First-principles data

crystal; space group; system; functional; result
Cu3Au(100) deposited on BaO(100); -; -; r²SCAN+rVV10; "shortest distance across the interface 2.09 Å; interface dipole 3.13 eV"
triclinic MgCoO3; No. 2; -; r²SCAN+U; "electron effective mass along a direction 15° from [100] 3.8 m₀; electron effective mass m_e* at 17° to [110] 17 m₀; electron mass 9° off the ab-plane normal 20 m₀"
monoclinic Na3CoF7; No. 8; -; r²SCAN+U; V/N 13 Å3/atom
monoclinic RbKCdBr4; No. 11; -; r²SCAN+rVV10; "average Bader charge of Rb 0.86 e; average Bader charge of K 0.85 e; average Bader charge of Cd 0.98 e; average Bader charge of Br -0.67 e"
rhombohedral Sc2CrVO6; No. 146; at 600 K; r²SCAN+U; "lattice contribution to the thermal conductivity 6.6 W m-1 K-1; phonon thermal conductivity of the isotopically pure crystal 6.6 W m-1 K-1; κ_L at 100 nm grain size 5.2 W m-1 K-1; lattice contribution to the thermal diffusivity 1.8 mm²/s; isochoric heat capacity per unit volume 3.58 MJ/(m³ K); anharmonic phonon line width in % of frequency (heat-capacity-weighted average) 2.9"
monoclinic Zr3AgGa3; No. 12; -; r²SCAN; "L* value 73; a* (CIELAB colour) 2; CIELAB b* (+ yellow, − blue) 4; CIELAB chroma C* 4"
triclinic Cu3GaV4O14; No. 1; -; r²SCAN+U; "E above hull 9 meV per atom; density 3.98 g/cc"
K3AsSe4; Pnma; -; r²SCAN+rVV10; electron band mass 0.77 m₀